Computed values

## KZnP (space group #194)
HSE06 results
minimum vertical separation between the two lowest conduction bands near the CBM (HSE06, up to 5 eV): 0.84 eV

## Ru2ZrGe (space group #225)
HSE06 results
minimum vertical separation between the two lowest conduction bands near the CBM (HSE06, up to 5 eV): 0.23 eV

## ZnGaAsS (space group #160)
HSE06 results
minimum vertical separation between the two lowest conduction bands near the CBM (HSE06, up to 5 eV): 0.62 eV